DFT results

| formula | space group | method | result |
|---|---|---|---|
| rock-salt NdBi | - | r²SCAN+rVV10 | first-neighbor distance r(Nd–Bi) 3.24 Å |
| Cs1 Cu1 Se2 Te1 Zr1 | #63 | r²SCAN+rVV10 | first-neighbor distance r(Cu–Se) 2.41 Å; first-neighbor distance r(Cu–Te) 2.59 Å; first-neighbor distance r(Zr–Se) 2.72 Å; first-neighbor distance r(Cs–Se) 3.57 Å |
| Cu1 Mn1 Ti2 | #123 | r2SCAN meta-GGA | first-neighbor distance r(Ti–Cu) 2.65 Å; first-neighbor distance r(Ti–Mn) 2.65 Å |
| Na3AlBr6 | Cmc21 | r²SCAN+rVV10 | first-neighbor distance r(Al–Br) 2.30 Å; first-neighbor distance r(Na–Br) 2.79 Å |
| Ga1 Na1 Te2 | #140 | r²SCAN+rVV10 | first-neighbor distance r(Ga–Te) 2.65 Å; Na–Na nearest-neighbor distance 3.41 Å |
| In1 La2 O1 Y1 | #123 | r²SCAN+rVV10 | first-neighbor distance r(Y–O) 2.38 Å; first-neighbor distance r(La–O) 2.54 Å; first-neighbor distance r(La–In) 3.48 Å |
| As4 Na2 Rb3 | #12 | r²SCAN+rVV10 | As–As nearest-neighbor distance 2.43 Å; first-neighbor distance r(Na–As) 2.97 Å; first-neighbor distance r(Rb–As) 3.45 Å |
| Ca1 Eu2 O6 Re1 | #14 | r2SCAN meta-GGA | first-neighbor distance r(Re–O) 1.95 Å; first-neighbor distance r(Ca–O) 2.28 Å; first-neighbor distance r(Eu–O) 2.40 Å |
| Br6 Cs3 Yb1 | #84 | r²SCAN+rVV10 | first-neighbor distance r(Yb–Br) 2.75 Å; first-neighbor distance r(Cs–Br) 3.58 Å |
| Ba2 F8 Zn1 | #12 | r2SCAN meta-GGA | first-neighbor distance r(Zn–F) 1.85 Å; F–F nearest-neighbor distance 1.91 Å; first-neighbor distance r(Ba–F) 2.67 Å |
| Au4 Y1 Zn2 | #139 | r2SCAN meta-GGA | Zn–Zn nearest-neighbor distance 2.64 Å; Au–Au nearest-neighbor distance 2.77 Å; first-neighbor distance r(Y–Au) 2.94 Å |
| Ac2HgIO8 | C2/m | r2SCAN meta-GGA | first-neighbor distance r(I–O) 1.86 Å; first-neighbor distance r(Hg–O) 1.97 Å; first-neighbor distance r(Ac–O) 2.47 Å |
| In1 Na2 Pu1 Te4 | #10 | r²SCAN+rVV10 | first-neighbor distance r(In–Te) 3.01 Å; first-neighbor distance r(Pu–Te) 3.11 Å; first-neighbor distance r(Na–Te) 3.18 Å |
| Sc2CoGaC | P4/mmm | r2SCAN meta-GGA | first-neighbor distance r(Co–C) 1.87 Å; first-neighbor distance r(Sc–C) 2.25 Å; first-neighbor distance r(Sc–Ga) 2.93 Å |
| C14H18N2O5 | #2 | r²SCAN+rVV10 | first-neighbor distance r(H–O) 0.98 Å; first-neighbor distance r(H–N) 1.02 Å; first-neighbor distance r(C–H) 1.08 Å; first-neighbor distance r(C–O) 1.23 Å; C–C nearest-neighbor distance 1.36 Å |
| As4 Ga4 Hg1 S1 | #160 | r2SCAN meta-GGA | first-neighbor distance r(Ga–S) 2.28 Å; first-neighbor distance r(Ga–As) 2.46 Å; first-neighbor distance r(Hg–As) 2.55 Å |
| Au2 Ti1 Zn2 | #63 | r2SCAN meta-GGA | first-neighbor distance r(Au–Zn) 2.68 Å; first-neighbor distance r(Ti–Au) 2.69 Å; Zn–Zn nearest-neighbor distance 2.70 Å |
| Au1 In1 Ni1 | #74 | r2SCAN meta-GGA | first-neighbor distance r(Ni–Au) 2.63 Å; first-neighbor distance r(Ni–In) 2.63 Å |
| CeY3N4 | Cmmm | r2SCAN meta-GGA | first-neighbor distance r(Y–N) 2.46 Å; first-neighbor distance r(Ce–N) 2.47 Å |
| As2 Na4 Zn1 | #166 | r²SCAN+rVV10 | first-neighbor distance r(Zn–As) 2.28 Å; first-neighbor distance r(Na–As) 2.94 Å |
| Np1 Ru2 | #227 | r2SCAN meta-GGA | Ru–Ru nearest-neighbor distance 2.65 Å; first-neighbor distance r(Np–Ru) 3.11 Å |
| As1 S5 Sc7 | #63 | r2SCAN meta-GGA | first-neighbor distance r(Sc–S) 2.49 Å; first-neighbor distance r(Sc–As) 2.69 Å |
| In5 Ti2 Zr1 | #139 | r2SCAN meta-GGA | first-neighbor distance r(Ti–In) 2.92 Å; first-neighbor distance r(Zr–In) 3.03 Å |
| Fr2 O12 W3 Zr1 | #5 | r2SCAN meta-GGA | first-neighbor distance r(W–O) 1.79 Å; first-neighbor distance r(Zr–O) 2.08 Å; first-neighbor distance r(Fr–O) 3.17 Å |